DFT results

Q: What does DFT (r2SCAN) give for the barium lanthanum oxide Ba4LaO4 in I4/m, no. 87?
A: The magnetic moment is 0.00 μB per formula unit.

Q: What does r²SCAN+rVV10 give for NaSnS2 in Fd-3m?
A: The magnetic moment is 0.00 μB/formula unit.

Q: What does r²SCAN+rVV10 give for the sodium manganese plutonium selenide Na3MnPu2Se6 in C2/m, no. 12?
A: The magnetic moment is 14.00 μB per formula unit.

Task: estimate the DFT (r2SCAN) result for SrPtP in I41md.
Answer: net magnetic moment 0.00 μB per formula unit

Q: What does DFT (r2SCAN) give for V4AlSiC2 in P-6m2, no. 187?
A: The net magnetic moment is 0.00 μB/formula unit.

Q: What does r²SCAN+rVV10 give for Tl4La3NpS8 in R-3m?
A: The net magnetic moment is 0.00 μB per formula unit.

Q: What does DFT (r2SCAN) give for GeSi2 in Imma?
A: The total magnetic moment is 0.00 μB/formula unit.

Q: What does r²SCAN+rVV10 give for L12-ordered Fe3Pt?
A: The magnetic moment per formula unit is 9.3 μB.

Task: estimate the hybrid DFT (HSE06) result for Zn4Se3S in R3m, no. 160.
Answer: magnetic moment 0.00 μB per formula unit

Q: What does DFT (PBE) give for the potassium molybdenum nitride K3MoN3 in C2/m, no. 12?
A: The net magnetic moment is 0.00 μB per formula unit.

Q: What does hybrid DFT (HSE06) give for Hg3SeS2 in Imm2, no. 44?
A: The net magnetic moment is 0.00 μB per formula unit.

Q: What does r²SCAN+rVV10 give for the barium bismuth iridium oxide Ba2BiIrO6 in R-3, no. 148?
A: The total spin moment is 0.00 μB/formula unit.